Calculations on Ba2HgAs2 [Cmc21] with r2SCAN+rVV10 yield a magnetic moment of 0.00 μB per formula unit.

With r2SCAN+U, we obtain for monoclinic Ti₂Nb₄V₄O₁₁ [C2/m, #12] a magnetic moment of 0.00 μB per formula unit.

Calculations on cubic Ti₃CrN [Pm3̄m, #221] with r²SCAN yield a magnetic moment of 2.78 μB per formula unit.

Calculations on orthorhombic KLiY₂Se₄ [Cmcm, #63] with r2SCAN+rVV10 yield a magnetic moment of 0.00 μB per formula unit.

With r²SCAN, we obtain for BaPt3Au2 [P6/mmm] a magnetic moment of 0.00 μB per formula unit.

Calculations on tetragonal NiBe₈Ge₃Si₄P₁₆ [I4̄, #82] with r²SCAN (remark: the magnetic order is undecided) yield a magnetic moment of 0.00 μB per formula unit.

With r²SCAN, we obtain for monoclinic PbNd₃Sn₃TaO₁₄ [P2₁, #4] (remark: 4f moments left out) a magnetic moment of 0.00 μB per formula unit.

With BEEF-vdW, we obtain for FeCoNi3 [Cmcm] a magnetic moment of 6.24 μB per formula unit.

Calculations on CrNi2Ga2 [Cmcm] with r²SCAN yield a magnetic moment of 0.00 μB per formula unit.

With r²SCAN, we obtain for orthorhombic GdCoPbSi₂ [Aem2, #39] (remark: another spin order may be lower) a magnetic moment of 6.98 μB per formula unit.

Calculations on monoclinic TiV₅Co₅Ir [Cm, #8] with r²SCAN (remark: another spin order may be lower) yield a magnetic moment of 10.65 μB per formula unit.

Calculations on RhPt6Ge [Amm2] with r²SCAN (remark: the magnetic order is undecided) yield a magnetic moment of 1.64 μB per formula unit.

With r²SCAN, we obtain for orthorhombic FeCu₂Al₂In₂ [F222, #22] (remark: another spin order may be lower) a magnetic moment of 1.79 μB per formula unit.

With r²SCAN, we obtain for orthorhombic NiGaAlO₄ [Imma, #74] a magnetic moment of 0.00 μB per formula unit.

With r²SCAN, we obtain for orthorhombic La₂Ni₂Zn [Immm, #71] a magnetic moment of 0.00 μB per formula unit.

Calculations on cubic NaLi₃I₄ [Pm3̄m, #221] with HSE06 yield a magnetic moment of 0.00 μB per formula unit.

With r²SCAN, we obtain for ScFe3C [Pm-3m] (remark: the magnetic order is undecided) a magnetic moment of 0.00 μB per formula unit.

Calculations on orthorhombic VRh₂Pt [Ama2, #40] with r²SCAN yield a magnetic moment of 0.00 μB per formula unit.

With mTASK, we obtain for triclinic C₁₀H₁₀FeN₄O₁₀ [P1̄, #2] a magnetic moment of 4.00 μB per formula unit.

Calculations on orthorhombic Sc₅Co₆Al [Cmmm, #65] with r²SCAN yield a magnetic moment of 0.00 μB per formula unit.

Calculations on trigonal LaCrTeO₆ [P3̄1m, #162] with HSE03 (remark: another spin order may be lower) yield a magnetic moment of 2.09 μB per formula unit.

With HSE06, we obtain for cubic Pb₂NiWO₆ [Fm3̄m, #225] (remark: other calculations of this phase find no net moment) a magnetic moment of 2.0 μB per formula unit.

Calculations on tetragonal TaIrPd₂ [I4/mmm, #139] with r²SCAN yield a magnetic moment of 0.00 μB per formula unit.

Calculations on orthorhombic La₂MnGe₃ [Pmm2, #25] with r²SCAN yield a magnetic moment of 3.51 μB per formula unit.